Simulation summary

Ca2MnN3 (C2/c), at 600 K by DFT-r2SCAN => lattice contribution to the thermal conductivity 1.5 W/(m·K), κ$_L$ (isotopically pure) 1.5 W/(m·K), phonon thermal conductivity for a grain size of 100 nm 1.5 W/(m·K), thermal diffusivity due to phonons 0.53 mm²/s, C$_V$ 2.86 MJ/(m³ K), heat-capacity-weighted anharmonic linewidth (% of frequency) 7.1
Ba3GdRe2O9 (P63/mmc), at 300 K by DFT-r2SCAN => lattice contribution to the thermal conductivity 1.5 W/(m·K), κ$_L$ (isotopically pure) 1.5 W/(m·K), phonon thermal conductivity for a grain size of 100 nm 1.4 W/(m·K), thermal diffusivity due to phonons 0.65 mm²/s, C$_V$ 2.34 MJ/(m³ K), heat-capacity-weighted anharmonic linewidth (% of frequency) 4.8
rhombohedral LaCu$_3$S$_3$ (#148), T = 300 K by DFT-r2SCAN => lattice contribution to the thermal conductivity 1.4 W/(m·K), κ$_L$ (isotopically pure) 1.4 W/(m·K), phonon thermal conductivity for a grain size of 100 nm 1.1 W/(m·K), thermal diffusivity due to phonons 0.68 mm²/s, C$_V$ 2.06 MJ/(m³ K), heat-capacity-weighted anharmonic linewidth (% of frequency) 5.1
rhombohedral CdGaSbSe (#160), T = 300 K by r²SCAN+rVV10 => lattice contribution to the thermal conductivity 8.7 W/(m·K), κ$_L$ (isotopically pure) 8.9 W/(m·K), phonon thermal conductivity for a grain size of 100 nm 4.3 W/(m·K), thermal diffusivity due to phonons 6.2 mm²/s, C$_V$ 1.40 MJ/(m³ K), heat-capacity-weighted anharmonic linewidth (% of frequency) 1.4
NbO2 (I41/a), at 600 K by DFT-r2SCAN => lattice contribution to the thermal conductivity 4.5 W/(m·K), κ$_L$ (isotopically pure) 4.5 W/(m·K), phonon thermal conductivity for a grain size of 100 nm 3.6 W/(m·K), thermal diffusivity due to phonons 1.4 mm²/s, C$_V$ 3.28 MJ/(m³ K), heat-capacity-weighted anharmonic linewidth (% of frequency) 4.2
orthorhombic Sc$_2$Te$_3$ (#71), T = 600 K by r²SCAN+rVV10 => lattice contribution to the thermal conductivity 2.5 W/(m·K), κ$_L$ (isotopically pure) 2.5 W/(m·K), phonon thermal conductivity for a grain size of 100 nm 1.8 W/(m·K), thermal diffusivity due to phonons 1.8 mm²/s, C$_V$ 1.37 MJ/(m³ K), heat-capacity-weighted anharmonic linewidth (% of frequency) 4.7
triclinic Ba$_3$P$_4$O$_{13}$ (#2), T = 300 K by DFT-r2SCAN => lattice thermal conductivity along [010] 0.81 W/(m·K)
rhombohedral NiSn(BO$_3$)$_2$ (#148), T = 600 K by r²SCAN+U => κ$_{lat}$ (a axis) 8.6 W/(m·K), lattice thermal conductivity along [010] 8.6 W/(m·K), c-axis lattice thermal conductivity 6.8 W/(m·K)
Ca5Sb3F (I4/mcm), at 600 K by r²SCAN+rVV10 => lattice contribution to the thermal conductivity 0.72 W/(m·K), κ$_L$ (isotopically pure) 0.72 W/(m·K), phonon thermal conductivity for a grain size of 100 nm 0.67 W/(m·K), thermal diffusivity due to phonons 0.49 mm²/s, C$_V$ 1.49 MJ/(m³ K), heat-capacity-weighted anharmonic linewidth (% of frequency) 6.1
MgNiFe4O8 (C2/m), at 600 K by r²SCAN+U => lattice contribution to the thermal conductivity 11 W/(m·K), κ$_L$ (isotopically pure) 11 W/(m·K), phonon thermal conductivity for a grain size of 100 nm 6.7 W/(m·K), thermal diffusivity due to phonons 3.0 mm²/s, C$_V$ 3.67 MJ/(m³ K), heat-capacity-weighted anharmonic linewidth (% of frequency) 2.8
tetragonal Ba$_4$OF$_6$ (#137), T = 300 K by DFT-r2SCAN => lattice contribution to the thermal conductivity 4.1 W/(m·K), κ$_L$ (isotopically pure) 4.1 W/(m·K), phonon thermal conductivity for a grain size of 100 nm 2.6 W/(m·K), thermal diffusivity due to phonons 2.3 mm²/s, C$_V$ 1.79 MJ/(m³ K), heat-capacity-weighted anharmonic linewidth (% of frequency) 3.2
Ba4GeI4 (C2/m), at 300 K by r²SCAN+rVV10 => κ$_{lat}$ (a axis) 0.63 W/(m·K), lattice thermal conductivity along [010] 1.3 W/(m·K), c-axis lattice thermal conductivity 0.76 W/(m·K)
K4CoO4 (P42/nmc), at 300 K by r²SCAN+U => κ$_{lat}$ (a axis) 1.5 W/(m·K), lattice thermal conductivity along [010] 1.5 W/(m·K), c-axis lattice thermal conductivity 1.5 W/(m·K)
triclinic Ba$_2$ZnSc(BO$_3$)$_3$ (#2), T = 300 K by DFT-r2SCAN => κ$_{lat}$ (a axis) 2.1 W/(m·K), lattice thermal conductivity along [010] 2.4 W/(m·K), c-axis lattice thermal conductivity 2.5 W/(m·K)
tetragonal Hg$_3$BeS$_4$ (#121), T = 300 K by DFT-r2SCAN => lattice contribution to the thermal conductivity 0.61 W/(m·K), κ$_L$ (isotopically pure) 0.61 W/(m·K), phonon thermal conductivity for a grain size of 100 nm 0.52 W/(m·K), thermal diffusivity due to phonons 0.37 mm²/s, C$_V$ 1.66 MJ/(m³ K), heat-capacity-weighted anharmonic linewidth (% of frequency) 7.8
thermessaite (K$_2$Al(SO$_4$)F$_3$), T = 300 K by DFT-r2SCAN => κ$_{lat}$ (a axis) 0.68 W/(m·K), lattice thermal conductivity along [010] 0.71 W/(m·K), c-axis lattice thermal conductivity 2.0 W/(m·K)
monoclinic CaFeF$_5$ (#14), T = 300 K by r²SCAN+U => lattice contribution to the thermal conductivity 1.8 W/(m·K), κ$_L$ (isotopically pure) 1.8 W/(m·K), phonon thermal conductivity for a grain size of 100 nm 1.6 W/(m·K), thermal diffusivity due to phonons 0.71 mm²/s, C$_V$ 2.48 MJ/(m³ K), heat-capacity-weighted anharmonic linewidth (% of frequency) 6.1
tetragonal Zr$_9$S$_2$ (#141), T = 300 K by DFT-r2SCAN (remark: metallic, and in good metals electrons carry most of the heat; the lattice part leaves out scattering by electrons, so may be too high) => lattice contribution to the thermal conductivity 4.4 W/(m·K), κ$_L$ (isotopically pure) 4.5 W/(m·K), phonon thermal conductivity for a grain size of 100 nm 2.6 W/(m·K), thermal diffusivity due to phonons 2.4 mm²/s, C$_V$ 1.85 MJ/(m³ K), heat-capacity-weighted anharmonic linewidth (% of frequency) 0.79
monoclinic Cu(HSeO$_3$)$_2$ (#14), T = 300 K by r²SCAN+rVV10 => κ$_{lat}$ (a axis) 1.9 W/(m·K)
rhombohedral SrMn$_2$(PO$_4$)$_2$ (#148), T = 300 K by r²SCAN+U => κ$_{lat}$ (a axis) 1.6 W/(m·K), lattice thermal conductivity along [010] 1.6 W/(m·K), c-axis lattice thermal conductivity 1.3 W/(m·K)
rhombohedral Lu$_3$ScO$_6$ (#148), T = 300 K by DFT-r2SCAN => lattice contribution to the thermal conductivity 13 W/(m·K), κ$_L$ (isotopically pure) 13 W/(m·K), phonon thermal conductivity for a grain size of 100 nm 5.8 W/(m·K), thermal diffusivity due to phonons 5.3 mm²/s, C$_V$ 2.46 MJ/(m³ K), heat-capacity-weighted anharmonic linewidth (% of frequency) 1.4
monoclinic ZnMnAl$_4$Se$_8$ (#5), T = 300 K by DFT-r2SCAN => lattice contribution to the thermal conductivity 6.9 W/(m·K), κ$_L$ (isotopically pure) 7.0 W/(m·K), phonon thermal conductivity for a grain size of 100 nm 3.4 W/(m·K), thermal diffusivity due to phonons 4.5 mm²/s, C$_V$ 1.53 MJ/(m³ K), heat-capacity-weighted anharmonic linewidth (% of frequency) 0.79
tetragonal Sr$_2$ZnSi$_2$O$_7$ (#113), T = 600 K by DFT-r2SCAN => κ$_{lat}$ (a axis) 1.6 W/(m·K), lattice thermal conductivity along [010] 1.6 W/(m·K), c-axis lattice thermal conductivity 1.2 W/(m·K)
monoclinic InV(PO$_4$)$_2$ (#12), T = 600 K by r²SCAN+U => κ$_{lat}$ (a axis) 4.4 W/(m·K), lattice thermal conductivity along [010] 6.7 W/(m·K), c-axis lattice thermal conductivity 4.6 W/(m·K)
rhombohedral Y$_6$RuO$_{12}$ (#148), T = 300 K by DFT-r2SCAN => lattice contribution to the thermal conductivity 3.3 W/(m·K), κ$_L$ (isotopically pure) 3.4 W/(m·K), phonon thermal conductivity for a grain size of 100 nm 2.5 W/(m·K), thermal diffusivity due to phonons 1.4 mm²/s, C$_V$ 2.47 MJ/(m³ K), heat-capacity-weighted anharmonic linewidth (% of frequency) 2.8
B2SeS2 (I41md), at 600 K by DFT-r2SCAN => lattice contribution to the thermal conductivity 7.5 W/(m·K), κ$_L$ (isotopically pure) 7.8 W/(m·K), phonon thermal conductivity for a grain size of 100 nm 4.5 W/(m·K), thermal diffusivity due to phonons 3.2 mm²/s, C$_V$ 2.37 MJ/(m³ K), heat-capacity-weighted anharmonic linewidth (% of frequency) 1.4
tetragonal InSnMoO$_6$ (#102), T = 600 K by r²SCAN+U => κ$_{lat}$ (a axis) 7.4 W/(m·K), lattice thermal conductivity along [010] 7.4 W/(m·K), c-axis lattice thermal conductivity 8.2 W/(m·K)
hexagonal GdUH$_2$I$_4$ (#187), T = 600 K by r²SCAN+rVV10 => κ$_{lat}$ (a axis) 3.4 W/(m·K), lattice thermal conductivity along [010] 3.4 W/(m·K), c-axis lattice thermal conductivity 0.38 W/(m·K)
orthorhombic NiSi (#59), T = 600 K by DFT-r2SCAN (remark: metallic, and in good metals electrons carry most of the heat; by r2SCAN, their part is 76 W/(m K) at 300 K; the lattice part leaves out scattering by electrons, so may be too high) => lattice contribution to the thermal conductivity 6.9 W/(m·K), κ$_L$ (isotopically pure) 7.0 W/(m·K), phonon thermal conductivity for a grain size of 100 nm 5.4 W/(m·K), thermal diffusivity due to phonons 1.9 mm²/s, C$_V$ 3.54 MJ/(m³ K), heat-capacity-weighted anharmonic linewidth (% of frequency) 3.0
Sr2CaTe3 (Immm), at 600 K by r²SCAN+rVV10 => κ$_{lat}$ (a axis) 3.2 W/(m·K), lattice thermal conductivity along [010] 3.6 W/(m·K), c-axis lattice thermal conductivity 3.0 W/(m·K)
rhombohedral AuScS$_2$ (#166), T = 300 K by DFT-r2SCAN => κ$_{lat}$ (a axis) 6.8 W/(m·K), lattice thermal conductivity along [010] 6.8 W/(m·K), c-axis lattice thermal conductivity 9.4 W/(m·K)
rhombohedral SrHgO$_2$ (#166), T = 600 K by DFT-r2SCAN => lattice contribution to the thermal conductivity 5.3 W/(m·K), κ$_L$ (isotopically pure) 5.3 W/(m·K), phonon thermal conductivity for a grain size of 100 nm 3.6 W/(m·K), thermal diffusivity due to phonons 2.7 mm²/s, C$_V$ 1.96 MJ/(m³ K), heat-capacity-weighted anharmonic linewidth (% of frequency) 5.3